[HSEsol] HgBr [I4/mmm]: mean electron mass = 0.36 m_e